DFT results

[r2SCAN meta-GGA] NaWSi2 (I4/mmm): ρ = 5.92 g/cm^3, energy above the convex hull of competing phases = 216 meV per atom, cohesive energy per atom = 4.61 eV atom⁻¹, DOS(EF) = 0.46 per eV per atom
[DFT (PBEsol)] orthorhombic Ge3 Y1 (Cmcm): ρ = 6.36 g/cm^3, energy above the convex hull of competing phases = -2 meV per atom, DOS(EF) = 0.30 per eV per atom
[r2SCAN+rVV10] rhombohedral Co2 Sc2 Se5 (R-3m): ρ = 5.03 g/cm^3, energy above the convex hull of competing phases = 171 meV per atom, cohesive energy per atom = 4.61 eV atom⁻¹, DOS(EF) = 0.46 per eV per atom
[r2SCAN meta-GGA] orthorhombic Mn5 Os3 (Cmmm): ρ = 13.04 g/cm^3, cohesive energy per atom = 5.14 eV atom⁻¹, DOS(EF) = 0.56 per eV per atom